Q: What does r2SCAN give for ordered Pt4NiZn0.5Hg0.5 (I4/mmm, #139)?
A: The volume of the conventional unit cell (24 atoms) is 354.1 Å³.

Task: estimate the r2SCAN result for Ti4Mo3Pd (Pmmm, #47).
Answer: cell volume V (8 atoms) 124.8 Å³ and volume per atom 15.60 Å³